Cu2Sb-type MnFeAs, (1 0 0) face, outermost layer half a plane of MnFeAs, subsurface MnFeAs / r2SCAN meta-GGA / tensile surface stress averaged over directions: 0.0 N/m
Zr3Ti2Ga3 (P63/mcm), (0001) face, outermost layer half a plane of Ti, subsurface Zr3Ga3 / r2SCAN meta-GGA / tensile surface stress averaged over directions: 0.3 N/m
La6Ir2O (P21/c), (0 1 0) face, outermost layer La, subsurface La and Ir / r2SCAN meta-GGA / tensile surface stress averaged over directions: 0.5 N/m
Zr3GeN (Cmcm), (1 3 0) face, outermost layer Ge, subsurface Zr / r2SCAN meta-GGA / tensile surface stress averaged over directions: 2.1 N/m